Calculated properties

Y2CoIr3Ge4 (P-4m2); r2SCAN meta-GGA; g(EF) 0.54 per eV per atom